Bi2I2SSe [No. 6]; r2SCAN+rVV10 shifted to the HSE06 gap; calculated onset above band gap: 0.38 eV; onset of direct absorption at 10 per μm: 2.79 eV; direct absorption at 589 nm: 0.00 per μm; efficiency of an ideal solar cell 0.5 μm thick by direct absorption: 12.9 %
Ba5Bi2Sn [No. 62]; r2SCAN+rVV10 shifted to the HSE06 gap; calculated onset above band gap: 0.09 eV; onset of direct absorption at 10 per μm: 1.14 eV; direct absorption at 589 nm: 44 per μm; efficiency of an ideal solar cell 0.5 μm thick by direct absorption: 23.1 %
H3MnRb [No. 194]; r2SCAN shifted to the HSE06 gap; calculated onset above band gap: 0.30 eV; onset of direct absorption at 10 per μm: 2.99 eV; direct absorption at 589 nm: 0.00 per μm; efficiency of an ideal solar cell 0.5 μm thick by direct absorption: 9.2 %
Cs2NpPbS4 [No. 10]; r2SCAN+rVV10 shifted to the HSE06 gap; calculated onset above band gap: 0.20 eV; onset of direct absorption at 10 per μm: 3.63 eV; direct absorption at 589 nm: 2.1 per μm; efficiency of an ideal solar cell 0.5 μm thick by direct absorption: 19.3 %
CoNaSe3Ti [No. 11]; r2SCAN shifted to the HSE06 gap; calculated onset above band gap: 0.18 eV; onset of direct absorption at 10 per μm: 1.27 eV; direct absorption at 589 nm: 32 per μm; efficiency of an ideal solar cell 0.5 μm thick by direct absorption: 23.3 %
Fr2Na2IrO4 [C2/m]; r2SCAN shifted to the HSE06 gap; calculated onset above band gap: 0.05 eV; onset of direct absorption at 10 per μm: 2.96 eV; direct absorption at 589 nm: 0.00 per μm; efficiency of an ideal solar cell 0.5 μm thick by direct absorption: 10.9 %
Rb2NpSbTe4 [P2/m]; r2SCAN+rVV10 shifted to the HSE06 gap; calculated onset above band gap: 0.38 eV; onset of direct absorption at 10 per μm: 2.47 eV; direct absorption at 589 nm: 1.6 per μm; efficiency of an ideal solar cell 0.5 μm thick by direct absorption: 18.8 %
NaNiPdO4 [Imma]; r2SCAN+U shifted to the HSE06 gap; calculated onset above band gap: 0.39 eV; onset of direct absorption at 10 per μm: 2.81 eV; direct absorption at 589 nm: 0.13 per μm; efficiency of an ideal solar cell 0.5 μm thick by direct absorption: 14.5 %